- Sr$_3$MgTa$_2$O$_9$ [P-3m1, trigonal], (0001) surface plane, terminated by half a layer of Mg, with SrO$_3$ beneath, from the bulk band edges: r²SCAN surface electron affinity (EA) 0.42 eV
- Sr$_2$Zr$_3$O$_8$ [C2/m, monoclinic], La substituting for Sr ($\mathrm{La_{Sr}}$): r²SCAN with HSE06 band edges (remark: further charges may be stable) (1+/0) charge transition level above the VBM 4.87 eV, (1+/0) charge transition level below the CBM 0.64 eV